Within r²SCAN+rVV10, Pr₃Au₃Sb₄ (space group I4̄3d, no. 220) is found to have a square root of the per-axis mean-square displacement (MSD) of Pr at 0 K of 0.036 Å, a square root of the per-axis mean-square displacement (MSD) of Au at 0 K of 0.035 Å and a square root of the per-axis mean-square displacement (MSD) of Sb at 0 K of 0.036 Å.
Within r²SCAN+U, NiPdF₆ (space group R3̄, no. 148) is found to have a square root of the per-axis mean-square displacement (MSD) of Ni at 0 K of 0.040 Å, a square root of the per-axis mean-square displacement (MSD) of Pd at 0 K of 0.032 Å and a square root of the per-axis mean-square displacement (MSD) of F at 0 K of 0.060 Å.
Rb3OI (space group P63/mmc) was studied in r²SCAN+rVV10, where its square root of the per-axis mean-square displacement (MSD) of Rb at 0 K equals 0.060 Å, its square root of the per-axis mean-square displacement (MSD) of O at 0 K equals 0.071 Å and its square root of the per-axis mean-square displacement (MSD) of I at 0 K equals 0.054 Å.
BiSF (space group Pnma, no. 62) was studied in r²SCAN+rVV10, where its square root of the per-axis mean-square displacement (MSD) of Bi at 0 K equals 0.037 Å, its square root of the per-axis mean-square displacement (MSD) of S at 0 K equals 0.051 Å and its square root of the per-axis mean-square displacement (MSD) of F at 0 K equals 0.068 Å.
Within DFT (r2SCAN), gamma-yttrium disilicate (space group P2₁/c, no. 14) is found to have a square root of the per-axis mean-square displacement (MSD) of Y at 0 K of 0.036 Å, a square root of the per-axis mean-square displacement (MSD) of Si at 0 K of 0.040 Å and a square root of the per-axis mean-square displacement (MSD) of O at 0 K of 0.058 Å.
Within DFT (r2SCAN), Gd₄Al₄O₁₁ (space group Pm, no. 6) is found to have a square root of the per-axis mean-square displacement (MSD) of Gd at 0 K of 0.031 Å, a square root of the per-axis mean-square displacement (MSD) of Al at 0 K of 0.042 Å and a square root of the per-axis mean-square displacement (MSD) of O at 0 K of 0.053 Å.
Within DFT (r2SCAN), lanthanum niobate (space group P2/c, no. 13) is found to have a square root of the per-axis mean-square displacement (MSD) of La at 0 K of 0.032 Å, a square root of the per-axis mean-square displacement (MSD) of Nb at 0 K of 0.033 Å and a square root of the per-axis mean-square displacement (MSD) of O at 0 K of 0.058 Å.
melilite-type Sr₂CuSi₂O₇ was studied in DFT (r2SCAN), where its square root of the per-axis mean-square displacement (MSD) of Sr at 0 K equals 0.043 Å, its square root of the per-axis mean-square displacement (MSD) of Cu at 0 K equals 0.047 Å, its square root of the per-axis mean-square displacement (MSD) of Si at 0 K equals 0.043 Å and its square root of the per-axis mean-square displacement (MSD) of O at 0 K equals 0.063 Å.
SbTe (space group P-3m1) was studied in r²SCAN+rVV10, where its square root of the per-axis mean-square displacement (MSD) of Sb at 0 K equals 0.044 Å and its square root of the per-axis mean-square displacement (MSD) of Te at 0 K equals 0.041 Å.
Within DFT (r2SCAN), MgRhF₆ (space group R3̄, no. 148) is found to have a square root of the per-axis mean-square displacement (MSD) of Mg at 0 K of 0.053 Å, a square root of the per-axis mean-square displacement (MSD) of Rh at 0 K of 0.034 Å and a square root of the per-axis mean-square displacement (MSD) of F at 0 K of 0.063 Å.
Within DFT (r2SCAN), ZnScAlO4 (space group Imma) is found to have a square root of the per-axis mean-square displacement (MSD) of Zn at 0 K of 0.041 Å, a square root of the per-axis mean-square displacement (MSD) of Sc at 0 K of 0.040 Å, a square root of the per-axis mean-square displacement (MSD) of Al at 0 K of 0.044 Å and a square root of the per-axis mean-square displacement (MSD) of O at 0 K of 0.051 Å.
Mg3SiO4F2 (space group Pnma) was studied in DFT (r2SCAN), where its square root of the per-axis mean-square displacement (MSD) of Mg at 0 K equals 0.049 Å, its square root of the per-axis mean-square displacement (MSD) of Si at 0 K equals 0.040 Å, its square root of the per-axis mean-square displacement (MSD) of O at 0 K equals 0.052 Å and its square root of the per-axis mean-square displacement (MSD) of F at 0 K equals 0.058 Å.
Within DFT (r2SCAN), Sr₂Cu₂ZnO₂S₂ (space group I4/mmm, no. 139) is found to have a square root of the per-axis mean-square displacement (MSD) of Sr at 0 K of 0.040 Å, a square root of the per-axis mean-square displacement (MSD) of Cu at 0 K of 0.059 Å, a square root of the per-axis mean-square displacement (MSD) of Zn at 0 K of 0.045 Å, a square root of the per-axis mean-square displacement (MSD) of O at 0 K of 0.060 Å and a square root of the per-axis mean-square displacement (MSD) of S at 0 K of 0.053 Å.
4H-lead iodide (space group P6₃mc, no. 186) was studied in r²SCAN+rVV10, where its square root of the per-axis mean-square displacement (MSD) of Pb at 0 K equals 0.045 Å and its square root of the per-axis mean-square displacement (MSD) of I at 0 K equals 0.050 Å.
Within r²SCAN+rVV10, LaAg₃(CN)₆·3H₂O (space group P6₃/mcm, no. 193) is found to have a square root of the per-axis mean-square displacement (MSD) of Ag at 0 K of 0.053 Å, a square root of the per-axis mean-square displacement (MSD) of La at 0 K of 0.036 Å, a square root of the per-axis mean-square displacement (MSD) of C at 0 K of 0.075 Å, a square root of the per-axis mean-square displacement (MSD) of O at 0 K of 0.088 Å, a square root of the per-axis mean-square displacement (MSD) of N at 0 K of 0.079 Å and a square root of the per-axis mean-square displacement (MSD) of H at 0 K of 0.162 Å.
Within DFT (r2SCAN), Ba₃Mg₂Cu₂P₄ (space group P3̄m1, no. 164) is found to have a square root of the per-axis mean-square displacement (MSD) of Ba at 0 K of 0.039 Å, a square root of the per-axis mean-square displacement (MSD) of Mg at 0 K of 0.056 Å, a square root of the per-axis mean-square displacement (MSD) of Cu at 0 K of 0.050 Å and a square root of the per-axis mean-square displacement (MSD) of P at 0 K of 0.052 Å.